Simulation summary

r²SCAN gives Al2MnMo in P4mm a Mo 4d projected DOS at the Fermi level (states/eV per Mo atom) of 0.48, a Mn 3d projected DOS at the Fermi level (states/eV per Mn atom) of 0.51 and an Al 3p projected DOS at the Fermi level (states/eV per Al atom) of 0.068.